Computed values

## Sn4SSe3 (R-3m)
OFR2 results
cell volume (hexagonal axes, 24 atoms): 616.6 Å³